DFT results

| Compound | Symmetry | Case | Theory | Result |
|---|---|---|---|---|
| Ag2Cu(NO3)4 | P-1 | neutral nitrogen monovacancy, Wyckoff 2i, x = 0.09, y = 0.34, z = 0.78, nitrogen-rich growth | r2SCAN | formation energy before relaxation 6.82 eV; change in total magnetic moment 1 Bohr magnetons |
| SrNiIn4 | Cmcm | neutral nickel monovacancy, μ_Ni at the Ni-rich limit | r2SCAN | formation energy before relaxation 0.79 eV; change in total magnetic moment 0.0 Bohr magnetons |
| AgPdZr2F11 | C2/m | neutral silver monovacancy, μ_Ag at the Ag-rich limit | r2SCAN | formation energy before relaxation 1.19 eV |
| rock-salt ZrN | Fm-3m | neutral nitrogen monovacancy, μ_N at the N-rich limit | r2SCAN | formation energy before relaxation 3.73 eV; change in total magnetic moment 0.0 Bohr magnetons |
| Sr2Cu2O5 | Pbam | neutral copper monovacancy, μ_Cu at the Cu-rich limit | r2SCAN | formation energy before relaxation 4.53 eV |
| Sr2Al6O11 | Pnnm | neutral O vacancy, site 8h at 0.0 0.65 0.32, O-rich | r2SCAN | formation energy before relaxation 6.82 eV; change in total magnetic moment 0.0 Bohr magnetons |
| Fe3Al2Ge | P63/mmc | neutral Ge vacancy, Ge-rich | r2SCAN | formation energy before relaxation 1.85 eV; change in total magnetic moment 0.0 Bohr magnetons |
| epsilon-Cu3Sn | Cmcm | neutral copper monovacancy, 8g site at (0.25, 0.88, 0.25), under Cu-rich conditions | r2SCAN | formation energy before relaxation 0.45 eV; change in total magnetic moment 0.0 Bohr magnetons |
| KSc2F7 | Cmmm | neutral Sc vacancy, Sc-rich | r2SCAN | formation energy before relaxation 20.58 eV; change in total magnetic moment 1 Bohr magnetons |
| Mo2Ga2C | P63/mmc | neutral molybdenum monovacancy, μ_Mo at the Mo-rich limit | r2SCAN | formation energy before relaxation 2.10 eV; change in total magnetic moment 0.0 Bohr magnetons |
| Ag3Ga2AlSe6 | I-4 | neutral selenium monovacancy, 8g site at (0.22, 0.25, 0.79), under Se-rich conditions | r2SCAN | formation energy before relaxation 3.63 eV; change in total magnetic moment 0.0 Bohr magnetons |
| MnNiP | P-62m | neutral nickel monovacancy, μ_Ni at the Ni-rich limit | r2SCAN | formation energy before relaxation 1.20 eV |